Simulation summary

With r2SCAN+D3(BJ), we obtain for ordered ZrSSe$_{0.5}$Te$_{0.5}$ (P3m1) (+0.5% biaxial strain in the (0001) plane) an ε$_{zz}$ (z normal to the (0001) plane) of -0.280 %.
With r2SCAN+rVV10, we obtain for non-crystalline Si$_{0.7}$K$_{0.3}$O$_{1.55}$ (remark: a learned potential made the glass; the cells have voids; this method failed its lab check; its conductivities tend to be low) a thermal conductivity (Allen-Feldman, 300 K) of 0.625 W/(m K) and a thermal diffusivity a (T = 300 K) of 0.377 mm²/s.
With r²SCAN, we obtain for FeCaOSe (Pnma) (at 300 K) a Λ$_{median}$ of heat-carrying phonons of 41 nm, a median velocity of the phonons responsible for heat conduction of 2.3 km/s and a median lifetime of heat-carrying phonons of 15 ps.
Calculations on K2ZnCl4 (Pna21) with r2SCAN+rVV10 yield an effective mass of electrons along the crystallographic a axis of 0.44 m_0, a m$_e$* along c of 0.45 m_0 and a b-axis electron effective mass of 0.49 m_0.